First-principles data

Compound & Symmetry & Method & Result \\
\hline
CH$_{6}$Br$_{3}$CaN$_{3}$ & No. 62 & r2SCAN+rVV10 & unit cell volume 955.9 Å³; number of formula units Z 4 \\
Cu$_{2}$NBr & No. 5 & DFT (PBEsol) & cell volume V 135.3 Å³; number of formula units Z 2 \\
Pb$_{5}$SnS$_{6}$ & No. 123 & PET-MAD-S 1.6 (machine-learned potential) & unit cell volume (12 atoms) 317.4 Å³; volume per atom 26.45 Å³ \\
BaSrTiPbO6 & Pmm2 & DFT (r2SCAN) & cell volume V 140.9 Å³; number of formula units Z 1 \\